DFT results

PET-OMat-S (machine-learned potential) run on ordered Sn0.75Ge0.25Te (Fmmm, no. 69) finished: conventional cell volume (32 atoms) = 1007 Å³, volume per atom = 31.48 Å³
GFN1-xTB (tight binding) run on zinc-blende BeSe (F-43m) finished: cell volume V = 136.1 Å³, number of formula units Z = 4, volume per atom = 17.01 Å³